Calculated properties

Calculations on Cl8 In2 Mg3 in P6$_3$mc with hybrid DFT (HSE06) yield a formation energy of -1.65 eV per atom. With DFT (r2SCAN), we obtain for PbBi6O12 in P-1 a shear modulus of 33 GPa and a Young's modulus of 87 GPa. Calculations on Mg3Au2Ga in P4/mmm with DFT (r2SCAN) yield a bulk modulus of 74 GPa. Calculations on hexagonal promethium sesquioxide with hybrid DFT (HSE06) (remark: 4f levels left out) yield a calculated least direct gap of 5.79 eV.